First-principles data

| compound | symmetry | case | method | remark | result |
|---|---|---|---|---|---|
| monoclinic ordered Sc0.125Ga0.875N | No. 8 | gallium on the scandium site, under the most favorable growth conditions for the defect | r²SCAN with HSE06 band edges | Its formation energy is below zero at every Fermi level, so either the crystal takes up this defect in bulk, or a competing phase that would limit it isn't listed | formation energy with the Fermi level at midgap -1.23 eV |
| (201)-oriented monoclinic Mn3LiO6 surface | No. 8 | - | DFT (r2SCAN) | - | surface formation energy 0.53 J m-2 |
| Y5ZrRu6 | Immm | - | DFT (r2SCAN) | - | ε_1 at 633 nm -0.20; absorptive part ε_2 of the complex permittivity for 633 nm light 15 |
| tetragonal Rh9MnNb2 | No. 123 | - | DFT (r2SCAN) | - | ρ × λ (worst axis) 13.4 ×10⁻¹⁶ Ω m²; degree of transport spin polarisation -12 % |
| triclinic Na2HPO4·H2O | No. 2 | - | DFT (r2SCAN) | - | phonon cut-off frequency ν_max 3517 cm-1; maximum longitudinal phonon frequency at the Gamma point 3517 cm-1; phonon band center 762 cm-1; T_D derived from the average phonon frequency 1462 K; max. phononic bandgap width 1319 cm-1; zero-point vibrational energy 141.8 meV atom⁻¹ |
| stannite SnCdAg2S4 | - | cadmium on the tin site, under the most favorable growth conditions for the defect | r²SCAN+rVV10 with HSE06 band edges | - | formation energy with the Fermi level at midgap 1.78 eV |
| rock-salt MnN | No. 225 | - | DFT (r2SCAN) | - | heat of formation -0.59 eV atom⁻¹ |
| Ca5Sb3 on top of CdS (10-10) | - | - | DFT (r2SCAN) | - | interface energy E_int -0.99 J m-2 |